{"formula": "tetragonal Zr6MoPd", "sg": "I4/mmm, tetragonal", "xc": "r2SCAN meta-GGA", "imaginary part of the interband dielectric function at 0.5 eV": 125, "imaginary part of the interband dielectric function at 0.75 eV": 62, "imaginary part of the interband dielectric function at 1 eV": 44, "imaginary part of the interband dielectric function at 1.25 eV": 30, "imaginary part of the interband dielectric function at 1.5 eV": 31, "imaginary part of the interband dielectric function at 2 eV": 26}
{"formula": "Ag3Te2", "sg": "Ibam", "xc": "r2SCAN meta-GGA", "imaginary part of the interband dielectric function at 0.5 eV": 44, "imaginary part of the interband dielectric function at 0.75 eV": 19, "imaginary part of the interband dielectric function at 1 eV": 6.3, "imaginary part of the interband dielectric function at 1.25 eV": 4.3, "imaginary part of the interband dielectric function at 1.5 eV": 4.0, "imaginary part of the interband dielectric function at 2 eV": 2.5}
{"formula": "SrPdGa2", "sg": "R-3m", "xc": "r2SCAN meta-GGA", "imaginary part of the interband dielectric function at 0.5 eV": 51, "imaginary part of the interband dielectric function at 0.75 eV": 32, "imaginary part of the interband dielectric function at 1 eV": 21, "imaginary part of the interband dielectric function at 1.25 eV": 11, "imaginary part of the interband dielectric function at 1.5 eV": 7.9, "imaginary part of the interband dielectric function at 2 eV": 4.7}
{"formula": "orthorhombic TaIrAu", "sg": "Imm2, orthorhombic", "xc": "r2SCAN meta-GGA", "imaginary part of the interband dielectric function at 3 eV": 27, "imaginary part of the interband dielectric function at 5 eV": 14}
{"formula": "orthorhombic TiCoNiPt", "sg": "Pmmm, orthorhombic", "xc": "r2SCAN meta-GGA", "imaginary part of the interband dielectric function at 3 eV": 26, "imaginary part of the interband dielectric function at 5 eV": 6.3}
{"formula": "orthorhombic AgBiSe3", "sg": "Cmcm, orthorhombic", "xc": "r²SCAN+rVV10", "imaginary part of the interband dielectric function at 3 eV": 18, "imaginary part of the interband dielectric function at 5 eV": 6.7}
{"formula": "hexagonal Zr6RuAl2", "sg": "P-62m, hexagonal", "xc": "r2SCAN meta-GGA", "imaginary part of the interband dielectric function at 3 eV": 15, "imaginary part of the interband dielectric function at 5 eV": 9.8}
{"formula": "La5SbSe4", "sg": "Immm", "xc": "r²SCAN+rVV10", "imaginary part of the interband dielectric function at 0.5 eV": 16, "imaginary part of the interband dielectric function at 0.75 eV": 5.0, "imaginary part of the interband dielectric function at 1 eV": 2.7, "imaginary part of the interband dielectric function at 1.25 eV": 1.8, "imaginary part of the interband dielectric function at 1.5 eV": 1.9, "imaginary part of the interband dielectric function at 2 eV": 3.3}
{"formula": "orthorhombic Ag3Ga5", "sg": "Imm2, orthorhombic", "xc": "r2SCAN meta-GGA", "imaginary part of the interband dielectric function at 3 eV": 9.1, "imaginary part of the interband dielectric function at 5 eV": 3.0}
{"formula": "tetragonal Ti4CrAl3", "sg": "P4/mmm, tetragonal", "xc": "r2SCAN meta-GGA", "imaginary part of the interband dielectric function at 0.5 eV": 34, "imaginary part of the interband dielectric function at 0.75 eV": 34, "imaginary part of the interband dielectric function at 1 eV": 33, "imaginary part of the interband dielectric function at 1.25 eV": 33, "imaginary part of the interband dielectric function at 1.5 eV": 30, "imaginary part of the interband dielectric function at 2 eV": 23}
{"formula": "rhombohedral Cu5Ga", "sg": "R32, rhombohedral", "xc": "r2SCAN meta-GGA", "imaginary part of the interband dielectric function at 3 eV": 7.2, "imaginary part of the interband dielectric function at 5 eV": 6.8}
{"formula": "tetragonal BaCaLa2Rh", "sg": "P4/mmm, tetragonal", "xc": "r2SCAN meta-GGA", "imaginary part of the interband dielectric function at 3 eV": 8.8, "imaginary part of the interband dielectric function at 5 eV": 4.0}
{"formula": "monoclinic Cu11Zn", "sg": "P2/m, monoclinic", "xc": "r2SCAN meta-GGA", "imaginary part of the interband dielectric function at 0.5 eV": 14, "imaginary part of the interband dielectric function at 0.75 eV": 4.7, "imaginary part of the interband dielectric function at 1 eV": 2.3, "imaginary part of the interband dielectric function at 1.25 eV": 1.4, "imaginary part of the interband dielectric function at 1.5 eV": 1.0, "imaginary part of the interband dielectric function at 2 eV": 6.1}
{"formula": "UScTc2", "sg": "P4/mmm", "xc": "r2SCAN meta-GGA", "imaginary part of the interband dielectric function at 3 eV": 26, "imaginary part of the interband dielectric function at 5 eV": 14}
{"formula": "orthorhombic CaZnGa4", "sg": "Cmcm, orthorhombic", "xc": "r2SCAN meta-GGA", "imaginary part of the interband dielectric function at 3 eV": 14, "imaginary part of the interband dielectric function at 5 eV": 4.3}
{"formula": "Zr4PN3", "sg": "P63/mmc", "xc": "r2SCAN meta-GGA", "imaginary part of the interband dielectric function at 3 eV": 4.7, "imaginary part of the interband dielectric function at 5 eV": 7.0}
{"formula": "orthorhombic Ru3Rh5", "sg": "Pmm2, orthorhombic", "xc": "r2SCAN meta-GGA", "imaginary part of the interband dielectric function at 3 eV": 26, "imaginary part of the interband dielectric function at 5 eV": 6.1}
{"formula": "tetragonal Mg2ZrZn3", "sg": "P4/mmm, tetragonal", "xc": "r2SCAN meta-GGA", "imaginary part of the interband dielectric function at 0.5 eV": 78, "imaginary part of the interband dielectric function at 0.75 eV": 58, "imaginary part of the interband dielectric function at 1 eV": 69, "imaginary part of the interband dielectric function at 1.25 eV": 35, "imaginary part of the interband dielectric function at 1.5 eV": 27, "imaginary part of the interband dielectric function at 2 eV": 22}
{"formula": "tetragonal Ti3MoCo2", "sg": "P4/mmm, tetragonal", "xc": "r2SCAN meta-GGA", "imaginary part of the interband dielectric function at 3 eV": 24, "imaginary part of the interband dielectric function at 5 eV": 11}
{"formula": "Pd2Te3", "sg": "R-3m", "xc": "r²SCAN+rVV10", "imaginary part of the interband dielectric function at 3 eV": 5.3, "imaginary part of the interband dielectric function at 5 eV": 4.2}
{"formula": "WMo4", "sg": "I4/m", "xc": "r2SCAN meta-GGA", "imaginary part of the interband dielectric function at 0.5 eV": 19, "imaginary part of the interband dielectric function at 0.75 eV": 21, "imaginary part of the interband dielectric function at 1 eV": 21, "imaginary part of the interband dielectric function at 1.25 eV": 19, "imaginary part of the interband dielectric function at 1.5 eV": 21, "imaginary part of the interband dielectric function at 2 eV": 30}
{"formula": "orthorhombic Cu6Al5", "sg": "Cmmm, orthorhombic", "xc": "r2SCAN meta-GGA", "imaginary part of the interband dielectric function at 3 eV": 16, "imaginary part of the interband dielectric function at 5 eV": 5.7}
{"formula": "rhombohedral Ni3Zn3Ge", "sg": "R-3m, rhombohedral", "xc": "r2SCAN meta-GGA", "imaginary part of the interband dielectric function at 3 eV": 5.7, "imaginary part of the interband dielectric function at 5 eV": 8.7}
{"formula": "orthorhombic CoAl3", "sg": "Pnma, orthorhombic", "xc": "r2SCAN meta-GGA", "imaginary part of the interband dielectric function at 0.5 eV": 29, "imaginary part of the interband dielectric function at 0.75 eV": 26, "imaginary part of the interband dielectric function at 1 eV": 23, "imaginary part of the interband dielectric function at 1.25 eV": 26, "imaginary part of the interband dielectric function at 1.5 eV": 23, "imaginary part of the interband dielectric function at 2 eV": 18}
{"formula": "tetragonal Y2Sc2O", "sg": "P4/mmm, tetragonal", "xc": "r2SCAN meta-GGA", "imaginary part of the interband dielectric function at 0.5 eV": 48, "imaginary part of the interband dielectric function at 0.75 eV": 30, "imaginary part of the interband dielectric function at 1 eV": 31, "imaginary part of the interband dielectric function at 1.25 eV": 23, "imaginary part of the interband dielectric function at 1.5 eV": 15, "imaginary part of the interband dielectric function at 2 eV": 11}
{"formula": "hexagonal CaZr2Zn6", "sg": "P6/mmm, hexagonal", "xc": "r2SCAN meta-GGA", "imaginary part of the interband dielectric function at 0.5 eV": 55, "imaginary part of the interband dielectric function at 0.75 eV": 56, "imaginary part of the interband dielectric function at 1 eV": 38, "imaginary part of the interband dielectric function at 1.25 eV": 29, "imaginary part of the interband dielectric function at 1.5 eV": 23, "imaginary part of the interband dielectric function at 2 eV": 14}
{"formula": "orthorhombic InGa2Sn", "sg": "Pmmn, orthorhombic", "xc": "r2SCAN meta-GGA", "imaginary part of the interband dielectric function at 0.5 eV": 181, "imaginary part of the interband dielectric function at 0.75 eV": 88, "imaginary part of the interband dielectric function at 1 eV": 56, "imaginary part of the interband dielectric function at 1.25 eV": 42, "imaginary part of the interband dielectric function at 1.5 eV": 36, "imaginary part of the interband dielectric function at 2 eV": 20}
{"formula": "MnB4", "sg": "Immm", "xc": "r2SCAN meta-GGA", "imaginary part of the interband dielectric function at 3 eV": 18, "imaginary part of the interband dielectric function at 5 eV": 13}
{"formula": "HfTiRh2", "sg": "P4/mmm", "xc": "r2SCAN meta-GGA", "imaginary part of the interband dielectric function at 3 eV": 15, "imaginary part of the interband dielectric function at 5 eV": 17}
{"formula": "cubic Y4GeAs3", "sg": "Pm-3m, cubic", "xc": "r2SCAN meta-GGA", "imaginary part of the interband dielectric function at 3 eV": 7.7, "imaginary part of the interband dielectric function at 5 eV": 8.9}
{"formula": "rhombohedral TiSnS2", "sg": "R-3m, rhombohedral", "xc": "r2SCAN meta-GGA", "imaginary part of the interband dielectric function at 0.5 eV": 24, "imaginary part of the interband dielectric function at 0.75 eV": 31, "imaginary part of the interband dielectric function at 1 eV": 21, "imaginary part of the interband dielectric function at 1.25 eV": 16, "imaginary part of the interband dielectric function at 1.5 eV": 14, "imaginary part of the interband dielectric function at 2 eV": 8.9}
{"formula": "tetragonal SrNb5O8", "sg": "P4/m, tetragonal", "xc": "r2SCAN meta-GGA", "imaginary part of the interband dielectric function at 0.5 eV": 14, "imaginary part of the interband dielectric function at 0.75 eV": 5.0, "imaginary part of the interband dielectric function at 1 eV": 3.9, "imaginary part of the interband dielectric function at 1.25 eV": 4.3, "imaginary part of the interband dielectric function at 1.5 eV": 4.4, "imaginary part of the interband dielectric function at 2 eV": 11}